Simulation summary

cubic HfPdCuIn [F-43m, cubic], under biaxial strain of +1.5% in the (110) plane / SevenNet-l3i5 (machine-learned potential) / lowest zone-centre optic mode frequency (negative when imaginary) 77.82 cm⁻¹
VWCN [P3m1], +0.8% uniaxial strain along [11-20] / vdW-DF-cx / average volume per atom 9.6 Å³/atom
tetragonal Ba5Sr4 [I4/mmm, tetragonal] / DFT (r2SCAN) / ΔE_f 0.00 eV per atom
monoclinic Sr4Pt5Cd [C2/m, monoclinic] / DFT (PBEsol) / ρ_calc 10.29 g/cm^3 / density of states at the Fermi level 0.45 per eV per atom
Sr2Nb2S7 [Cmc21] / DFT (r2SCAN) / average volume per atom 24.3 Å³/atom
triclinic C20H20Br4I2N4 [P-1, triclinic] / r2SCAN+rVV10 / shear modulus 5.1 GPa / E-modulus 13.6 GPa / ν 0.33 / ρ_calc 2.50 g/cm^3 / bulk modulus under hydrostatic loading 12.5 GPa / A_U 8.2
double perovskite NaLa2TaO6 / DFT (r2SCAN) / ΔE_f -3.35 eV per atom
RbDyS2 [R-3m], Fe on Dy's site / hybrid DFT (HSE06) (remark: 4f levels left out) / (3+/+) CTL above the VBM 0.06 eV / (3+/+) CTL below the CBM 3.14 eV / (+/0) CTL above the VBM 0.06 eV / (+/0) CTL below the CBM 3.13 eV / (0/-) CTL above the VBM 1.48 eV / (0/-) CTL below the CBM 1.72 eV
orthorhombic Hf7B6CN2 [Cmmm, orthorhombic] / DFT (r2SCAN) / smallest boron–boron separation d_min 1.82 angstrom / shortest Hf–N bond length 2.17 angstrom / shortest Hf–C bond length 2.21 angstrom / shortest Hf–B bond length 2.46 angstrom
cubic CrGa4 (211) surface [Im-3m, cubic], terminated by 2 Ga over CrGa2 and, on the other side, terminated by CrGa2 over 2 Ga / DFT (r2SCAN) / mean surface excess energy per unit area 1.65 J/m^2 / half the trace of the mean surface stress tensor (tensile positive) 0.0 N/m
tetragonal CdZnGe2As4 [I-4, tetragonal], electron carriers / r2SCAN with spin–orbit coupling (remark: The undoped crystal's own electrons and holes change the coefficient by 10 μV/K or more up to 10¹⁸ per cm³ at 600 K and up to 10¹⁸ at 900 K, and the second set's often at heavier doping and lower temperature too. Those values hang on the gap, and on giving electrons and holes the same relaxation time. r2SCAN usually makes a gap too narrow. HSE06 gives these bands a gap of 0.69 eV) / highest power factor normalised by the relaxation time at 300 K 0.79 ×10¹⁰ W/(m K² s) / highest power factor normalised by the relaxation time at 600 K 5.3 ×10¹⁰ W/(m K² s) / highest power factor normalised by the relaxation time at 900 K 16 ×10¹⁰ W/(m K² s)
orthorhombic K2LaCl5 [Pnma, orthorhombic] / r2SCAN+rVV10 and r2SCAN / Frohlich coupling strength for holes 8.91 / average energy of the polar longitudinal-optic modes 27 meV
AlGaN2 [P3m1], (11-20) surface, 7.9 Å film / rSCAN / surface ionization potential 5.93 eV
orthorhombic CsCuF5 [Immm, orthorhombic] / r2SCAN shifted to the HSE06 gap / RI (long-wavelength limit) 2.15 / ion-clamped dielectric constant 4.62 / refractive index at 589 nm 2.72 / Δn (long-wavelength limit) 0.889 / double refraction for 589 nm light 1.947 / photon energy at which the direct absorption coefficient reaches 1 μm⁻¹ 2.60 eV
cubic In2MnZnF6 [Fm-3m, cubic], -3% uniaxial deformation along [110] / DFT (r2SCAN) / total magnetic moment per atom 0.50 μ_B/atom
monoclinic RbVP2S7 [C2, monoclinic] / r2SCAN+rVV10 / slope of E_g versus pressure -18.8 meV/GPa / calculated band gap volume deformation potential 0.40 eV / calculated volume deformation potential of the minimum direct band gap 0.51 eV / logarithmic volume derivative of the magnetic moment 0.11 / bulk modulus under hydrostatic loading 21.4 GPa